cubic yttrium oxyfluoride [F-43m, cubic]
functional: DFT (r2SCAN)
strongest Raman line: 268 cm-1
strongest Raman line percent of area: 65
strongest Raman line efficiency: 110 ×10⁻⁹ per cm per sr
total Raman efficiency: 160 ×10⁻⁹ per cm per sr
mean electronic permittivity: 3.33

C15 ZrZn2 [Fd-3m]
functional: DFT (r2SCAN)
strongest Raman line: 158 cm-1

ordered Cd0.2Zn0.8Te0.8S0.2 [Imm2, orthorhombic]
functional: r2SCAN+rVV10 and r2SCAN
strongest Raman line: 149 cm-1
strongest Raman line percent of area: 17
strongest Raman line efficiency: 130 ×10⁻⁹ per cm per sr
total Raman efficiency: 810 ×10⁻⁹ per cm per sr
mean electronic permittivity: 7.39

K3Nb3O6(BO3)2 [P31m]
functional: DFT (r2SCAN)
strongest Raman line: 585 cm-1
strongest Raman line percent of area: 22
strongest Raman line efficiency: 660 ×10⁻⁹ per cm per sr
total Raman efficiency: 3000 ×10⁻⁹ per cm per sr
mean electronic permittivity: 4.08

SrLaSbTe [R3m, rhombohedral]
functional: r2SCAN+rVV10 and r2SCAN
strongest Raman line: 146 cm-1
strongest Raman line percent of area: 81
strongest Raman line efficiency: 7500 ×10⁻⁹ per cm per sr
total Raman efficiency: 9200 ×10⁻⁹ per cm per sr
mean electronic permittivity: 9.04

tetragonal sodium borohydride [P4_2/nmc, tetragonal]
functional: DFT (r2SCAN)
strongest Raman line: 2394 cm-1
strongest Raman line percent of area: 58
strongest Raman line efficiency: 330 ×10⁻⁹ per cm per sr
total Raman efficiency: 570 ×10⁻⁹ per cm per sr
mean electronic permittivity: 2.47

BaSc2F8 [C2/m, monoclinic]
functional: DFT (r2SCAN)
strongest Raman line: 198 cm-1
strongest Raman line percent of area: 23
strongest Raman line efficiency: 24 ×10⁻⁹ per cm per sr
total Raman efficiency: 100 ×10⁻⁹ per cm per sr
mean electronic permittivity: 2.69

ZnTi(SO4)3 [R3c, rhombohedral]
functional: DFT (r2SCAN)
strongest Raman line: 1235 cm-1
strongest Raman line percent of area: 19
strongest Raman line efficiency: 230 ×10⁻⁹ per cm per sr
total Raman efficiency: 1200 ×10⁻⁹ per cm per sr
mean electronic permittivity: 3.16

PtIn2 [Fm-3m]
functional: DFT (r2SCAN)
strongest Raman line: 134 cm-1

Cs3B6H12S4Br [P6_3mc, hexagonal]
functional: DFT (r2SCAN)
strongest Raman line: 2482 cm-1
strongest Raman line percent of area: 24
strongest Raman line efficiency: 150 ×10⁻⁹ per cm per sr
total Raman efficiency: 650 ×10⁻⁹ per cm per sr
mean electronic permittivity: 2.94

Hg3AsSe4Br [P6_3mc, hexagonal]
functional: r2SCAN+rVV10 and r2SCAN
strongest Raman line: 163 cm-1
strongest Raman line percent of area: 33
strongest Raman line efficiency: 7600 ×10⁻⁹ per cm per sr
total Raman efficiency: 23000 ×10⁻⁹ per cm per sr
mean electronic permittivity: 8.33

Ba2LaInS5 [Cmc21]
functional: r2SCAN+rVV10 and r2SCAN
strongest Raman line: 334 cm-1
strongest Raman line percent of area: 21
strongest Raman line efficiency: 450 ×10⁻⁹ per cm per sr
total Raman efficiency: 2100 ×10⁻⁹ per cm per sr
mean electronic permittivity: 5.44